Simulation summary

Q: What does PET-OMat-S (machine-learned potential) give for HfAlPd6 (P4/mmm)?
A: The cell volume V is 248.1 Å³ and the number of atoms in the cell is 16.